{"formula": "YPtAl4", "sg": "Cmcm", "xc": "DFT (r2SCAN)", "mean Bader basin volume (Y) [Å³]": 16.1, "mean Bader basin volume (Pt) [Å³]": 36.1, "mean Bader basin volume (Al) [Å³]": 14.5}
{"formula": "B2 BaSe(111)", "case": "outermost layer half a plane of Ba, subsurface Se, from the bulk band edges", "xc": "r²SCAN+rVV10", "surface ionization energy [eV]": 3.74, "expt.": "BaSe (cubic, Fm-3m): surface ionisation energy 4.7 eV (298 K, photoelectric threshold)"}
{"formula": "ZnAgPd3", "sg": "C2/m", "xc": "DFT (r2SCAN)", "elastic constant (C44) [GPa]": 76.5, "elastic constant (C55) [GPa]": 60.6, "elastic constant (C66) [GPa]": 44.7, "elastic constant (C15) [GPa]": -16.0, "elastic constant (C25) [GPa]": -7.9, "elastic constant (C35) [GPa]": 26.6}
{"formula": "ZrMo2O8", "sg": "C2/m", "case": "Mo and Zr on each other's sites, charge: 0", "xc": "r²SCAN+rVV10", "energy to exchange two nearby atoms [eV]": 2.65}